{"compound": "tetragonal HfNbIn", "space_group": "#107", "method": "DFT-r2SCAN", "unit cell volume [Å³]": 122.6, "number of formula units Z": 2}
{"compound": "tetragonal ordered Hf0.25Zr0.75SiS", "space_group": "#107", "method": "MACE-MPA-0 (machine-learned potential)", "unit cell volume [Å³]": 401.5, "number of atoms in the cell": 24, "volume per atom [Å³]": 16.73}
{"compound": "TaAl", "space_group": "P4/mmm", "method": "DFT-PBE", "unit cell volume [Å³]": 33.64, "number of formula units Z": 1}
{"compound": "rhombohedral CuGaW2O6", "space_group": "#146", "method": "MS-PBEl", "unit cell volume (hexagonal axes) [Å³]": 319.9, "number of atoms in the cell": 30, "volume per atom [Å³]": 10.66}
{"compound": "cubic LiCa4B3N6", "space_group": "#229", "method": "DFT-PBEsol", "unit cell volume [Å³]": 349.7, "number of atoms in the cell": 28}
{"compound": "orthorhombic Fe5Co6Ga", "space_group": "#65", "method": "HSEsol", "unit cell volume [Å³]": 272.2, "number of atoms in the cell": 24}
{"compound": "MoCu3", "space_group": "Pm-3n", "method": "MACE-MPA-0 (machine-learned potential)", "unit cell volume (8 atoms) [Å³]": 106.4, "volume per atom [Å³]": 13.30}
{"compound": "orthorhombic AlCl2F", "space_group": "#36", "method": "optB86b-vdW", "unit cell volume (Z = 4) [Å³]": 425.8}
{"compound": "cubic YbNi4Cd", "space_group": "#216", "method": "rev-vdW-DF2", "unit cell volume [Å³]": 331.0, "number of formula units Z": 4}
{"compound": "tetragonal HgThV2O8", "space_group": "#119", "method": "DFT-r2SCAN", "unit cell volume [Å³]": 341.5, "number of formula units Z": 2}
{"compound": "trigonal Zr2TiO6", "space_group": "#164", "method": "DFT-PBE", "unit cell volume [Å³]": 94.81, "number of formula units Z": 1}
{"compound": "triclinic C30H20", "space_group": "#2", "method": "r2SCAN+D4", "unit cell volume [Å³]": 973.2, "number of formula units Z": 2}